Simulation summary

* ordered Hg₀.₅Cd₀.₅Te in No. 8: r2SCAN+rVV10 and r2SCAN maximum e33 over all directions 0.11 C/m², maximum longitudinal piezoelectric strain coefficient 2.9 pC/N, max. piezo charge constant d (shear mode) 5.0 pC/N, absolute hydrostatic piezoelectric constant dh 0.0 pC/N, maximum g33 over all directions 19.5 mV m/N, max. coupling kt² 0.1 %